## CuInZrSe3 (Cmcm), point defect Mg_Cu, growth conditions giving the lowest defect formation energy
r2SCAN with HSE06 band edges results
formation energy (charge +1, Fermi level at VBM): 0.14 eV
formation energy (charge 0, Fermi level at VBM): 0.93 eV

## InAs, point defect H_As, growth conditions giving the lowest defect formation energy
r2SCAN+rVV10 with HSE06 band edges results
remark: further charges may be stable
formation energy (charge +2, Fermi level at VBM): 2.01 eV
formation energy (charge 0, Fermi level at VBM): 2.64 eV
formation energy (charge -1, Fermi level at VBM): 3.52 eV

## cubic Mg2Sn, point defect C_Sn, growth conditions giving the lowest defect formation energy
r2SCAN with HSE06 band edges results
formation energy (charge 0, Fermi level at VBM): 2.46 eV

## La(CN2)Cl (P21/m), point defect Mg_La, in equilibrium with the host's decomposition products
r2SCAN with HSE06 band edges results
remark: further charges may be stable
formation energy (charge 0, Fermi level at VBM): 3.70 eV
formation energy (charge -1, Fermi level at VBM): 4.68 eV

## YAl7N8 (Cm), point defect H_i, growth conditions giving the lowest defect formation energy
r2SCAN with HSE06 band edges results
formation energy (charge +1, Fermi level at VBM): -1.08 eV
formation energy (charge -1, Fermi level at VBM): 5.06 eV

## Sr2Al2O5 (Ima2), point defect Al_i, growth conditions giving the lowest defect formation energy
r2SCAN with HSE06 band edges results
remark: further charges may be stable
formation energy (charge +3, Fermi level at VBM): -5.49 eV
formation energy (charge +2, Fermi level at VBM): -1.81 eV
formation energy (charge +1, Fermi level at VBM): 1.71 eV

## 4H-SiC, C-site Mn, 2a site, fractional coordinates 0, 0, 0.19, growth limit where the defect forms most readily
r2SCAN with HSE06 band edges results
formation energy (charge +3, Fermi level at VBM): 3.00 eV
formation energy (charge +2, Fermi level at VBM): 2.78 eV
formation energy (charge +1, Fermi level at VBM): 4.12 eV
formation energy (charge 0, Fermi level at VBM): 6.18 eV
formation energy (charge -1, Fermi level at VBM): 8.87 eV

## NaCuZrS3 (Cmcm), interstitial S, in the growth that favours it most
r2SCAN with HSE06 band edges results
remark: further charges may be stable
formation energy (charge 0, Fermi level at VBM): 1.60 eV
formation energy (charge -1, Fermi level at VBM): 3.16 eV
formation energy (charge -2, Fermi level at VBM): 4.83 eV